DFT results

RhPS (space group P2_13) / PET-OMAD-S (machine-learned potential) / softest optical mode frequency at q = 0 (negative if unstable): 160.4 cm^-1 / average linear CTE at 300 K: 6.169 ×10⁻⁶ K⁻¹ / heat-capacity-weighted average of the mode Grüneisen parameters at 300 K: 1.305 / heat capacity Cp at 300 K: 63.27 J/(mol K) / entropy at 298.15 K: 60.54 J/(mol K)
ZrGeO4 (space group I41/a), at 15 GPa / PET-OMAD-S (machine-learned potential) / softest optical mode frequency at q = 0 (negative if unstable): 161.8 cm^-1 / average linear CTE at 300 K: 2.911 ×10⁻⁶ K⁻¹ / heat-capacity-weighted average of the mode Grüneisen parameters at 300 K: 0.833 / heat capacity Cp at 300 K: 104.64 J/(mol K) / entropy at 298.15 K: 90.96 J/(mol K)
SnSi3O8 (space group Pmmm) / DFT (r2SCAN) / softest optical mode frequency at q = 0 (negative if unstable): 150.0 cm^-1 / average linear CTE at 300 K: 4.812 ×10⁻⁶ K⁻¹ / heat-capacity-weighted average of the mode Grüneisen parameters at 300 K: 1.357 / heat capacity Cp at 300 K: 188.0 J/(mol K) / entropy at 298.15 K: 137.4 J/(mol K)
gallium sesquisulfide (Ga2S3) (space group Imm2) / PET-OMAD-S (machine-learned potential) / softest optical mode frequency at q = 0 (negative if unstable): 62.37 cm^-1 / average linear CTE at 300 K: 17.91 ×10⁻⁶ K⁻¹ / heat-capacity-weighted average of the mode Grüneisen parameters at 300 K: 0.953 / heat capacity Cp at 300 K: 113.05 J/(mol K) / entropy at 298.15 K: 145.85 J/(mol K); vs experimental value: Ga2S3 (Cc): heat capacity 25 cal/(mol K) (298 K), standard entropy 142 J/(mol K)